Computed values

Calculations on Cd4BeO5 in P21 with DFT (r2SCAN) yield a cell volume V (Z = 2) of 258.8 Å³.
With DFT (r2SCAN), we obtain for Ta5Mo in P2/m a volume of the conventional unit cell (Z = 1) of 105.5 Å³ and a volume per atom of 17.59 Å³.
Calculations on TiNiGe₂Si₂ in No. 5 with PET-OMat-S (machine-learned potential) yield a unit-cell volume of 176.0 Å³ and a number of formula units Z of 2.
Calculations on Ba₄CrCuF₁₂ in No. 12 with DFT (PBEsol) yield a unit cell volume of 558.4 Å³ and a number of atoms in the cell of 36.
With rMS-RPBEl, we obtain for RuRh₃Ga₄ in No. 123 a cell volume V (Z = 1) of 108.7 Å³.
Calculations on titanium carbide in No. 187 with DFT (r2SCAN) yield a volume of the unit cell of 21.50 Å³ and a number of atoms in the cell of 2.
With r²SCAN+rVV10, we obtain for Mg₂RuH₄ in No. 63 a conventional cell volume (Z = 4) of 276.4 Å³ and a volume per atom of 9.870 Å³.
With SevenNet-l3i5+D3(BJ) (machine-learned potential), we obtain for gallium vanadate in No. 82 a volume of the conventional unit cell of 233.5 Å³ and a number of atoms in the cell of 12.
Calculations on alpha-MnMoO4-type chromium vanadate with PET-OMat-S+D3(BJ) (machine-learned potential) yield a volume of the unit cell (Z = 8) of 588.2 Å³.
With hybrid DFT (HSE06), we obtain for Cu₄SnGeS₆ in No. 8 a conventional cell volume (24 atoms) of 467.1 Å³ and a volume per atom of 19.46 Å³.
With r²SCAN+rVV10, we obtain for NH₄PH₂Se₂ in No. 67 a unit cell volume (Z = 4) of 548.0 Å³ and a volume per atom of 13.70 Å³.
Calculations on Li₆Mg₂GeS₆ in No. 148 with DFT (r2SCAN) yield a volume of the unit cell (hexagonal axes, 45 atoms) of 744.8 Å³ and a volume per atom of 16.55 Å³.
With DFT (r2SCAN), we obtain for Tl2PtNp3O12 in R-3m a unit-cell volume (hexagonal axes) of 941.2 Å³, a number of atoms in the cell of 54 and a volume per atom of 17.43 Å³.
Calculations on BaSrHf₂O₆ in No. 160 with DFT (r2SCAN) (remark: doubtful) yield a unit cell volume (hexagonal axes, 30 atoms) of 428.4 Å³.
Calculations on Al₄PAs₂Sb in No. 25 with GFN1-xTB (tight binding) yield a volume of the unit cell of 178.1 Å³ and a number of formula units Z of 1.
With MACE-MPA-0 (machine-learned potential), we obtain for SnGe₅ in No. 156 a conventional cell volume (6 atoms) of 151.4 Å³.
With PET-OMat-S+D3(BJ) (machine-learned potential), we obtain for C₃H₉ClSi in No. 11 a cell volume of 303.8 Å³ and a number of atoms in the cell of 28.
With DFT (r2SCAN), we obtain for Y₄AsS₃ in No. 139 a volume of the conventional unit cell (Z = 2) of 352.5 Å³.
Calculations on CsCl-type RhIn in No. 221 with MACE-MPA-0 (machine-learned potential) yield a volume of the unit cell of 33.95 Å³ and a number of formula units Z of 1.
Calculations on Sc₅Hf₂Zr₅ in No. 2 with DFT (r2SCAN) yield a volume of the conventional unit cell of 283.2 Å³, a number of atoms in the cell of 12 and a volume per atom of 23.60 Å³.
Calculations on LiScTe₂ in No. 164 with GAM yield a volume of the conventional unit cell of 110.7 Å³ and a number of atoms in the cell of 4.
Calculations on NaSb in No. 123 with DFT (PBEsol) yield a cell volume (2 atoms) of 51.14 Å³.
Calculations on SrMgZnSb₂ in No. 156 with DFT (r2SCAN) yield a unit cell volume (Z = 1) of 143.7 Å³.
Calculations on Sc2S3 in R-3 with SCAN+rVV10 yield a volume of the conventional unit cell (hexagonal axes) of 646.1 Å³ and a number of atoms in the cell of 30.